Calculated properties

According to r²SCAN+rVV10, VAg3Se3S (R3m) (for T = 300 K) has a median mean free path of heat carriers of 37 nm, a median velocity of the phonons responsible for heat conduction of 1.5 km/s and a median τph (heat carriers) of 21 ps.
According to r²SCAN+rVV10, amorphous Si36N34H30 at 2.530 g/cm³ (remark: a learned potential made the glass; this method failed its lab check; its conductivities tend to be low) has a harmonic Allen-Feldman heat conductivity at 300 K of 0.950 W/mK and a thermal diffusivity κ/(ρc) at 300 K of 0.473 mm²/s.